Simulation summary

Formula & Space group & System & Functional & Remark & Result \\
\hline
YbAl$_3$CmO$_7$ & Cmm2 & - & r2SCAN & - & 5d-projected electron count per Yb site in the occupied bands 0.8; centre of gravity of the occupied Yb 5d states with respect to the Fermi energy -6.94 eV; centre of gravity of the occupied Yb 4f states with respect to the Fermi energy -0.20 eV; 3p-projected electron count per Al site in the occupied bands 0.7; centre of gravity of the occupied Al 3p states with respect to the Fermi energy -7.87 eV \\
CdGaF$_5$·7H$_2$O & P$\bar{1}$ & - & r2SCAN+rVV10 shifted to the HSE06 gap & - & n (λ = 589 nm, E at 11° to a) 1.45; refractive index at 589 nm at 33° to the c axis 1.45; RI at 589 nm (vibration direction 52° from b) 1.47 \\
Sc$_2$ZrRu$_3$ & P$\bar{3}$m1 & - & r2SCAN & - & magnitude of e²qQ/h at the Zr site 2.98 MHz; highest nuclear quadrupole resonance frequency of zirconium 0.893 MHz \\
Li$_2$CaSi & Pmmn & - & r2SCAN & - & theoretical energy band gap 0.0 eV \\
monazite-type neodymium arsenate & - & - & r2SCAN & - & electronic contribution to the dielectric constant 3.57; ionic contribution to the dielectric constant 8.42; refr. index 1.89; refractive index anisotropy (Δn) 0.073; below-gap reflectance 0.095; electronic dipole polarizability 8.79 Å³ per formula unit \\
DyMoB$_4$ & Pbam & p-type conduction & r2SCAN with spin–orbit coupling & The undoped crystal's own electrons and holes change the coefficient by 10 μV/K or more up to 10¹⁸ per cm³ at 300 K, up to 10¹⁹ at 600 K and up to 10²⁰ at 900 K, and the second set's often at heavier doping and lower temperature too. Those values, of which some even have their sign reversed, hang on the gap, and on giving electrons and holes the same relaxation time. r2SCAN usually makes a gap too narrow. In the DFT code and without spin-orbit coupling, HSE06 gives these bands a gap of 0.49 eV & max. power factor/τ (T = 300 K) 17 ×10¹⁰ W/(m K² s); max. power factor/τ (T = 600 K) 29 ×10¹⁰ W/(m K² s); max. power factor/τ (T = 900 K) 39 ×10¹⁰ W/(m K² s) \\
LiCu2Sn & Fm-3m & - & r2SCAN & - & ΔE$_f$ -0.1 eV per atom \\
strontium tetraphosphate (Sr$_3$P$_4$O$_{13}$) & P$\bar{1}$ & - & r2SCAN & - & Froehlich coupling parameter of the electron polaron 3.82; polaron binding energy for electrons 170 meV; electron-polaron mass m$_{pol}$ 1.2 m0; Fröhlich electron-phonon coupling parameter for holes 17.2; average longitudinal optical (LO) phonon energy 42 meV \\